1. LaYBiO2 (C2/m): r²SCAN+rVV10 total spin moment per formula unit 0.00 μB